DFT results

MnPb$_3$S$_2$Te$_2$ (R$\bar{3}$m) by r2SCAN meta-GGA => largest single-site spin moment (m$_{max}$) 4.507 Bohr magnetons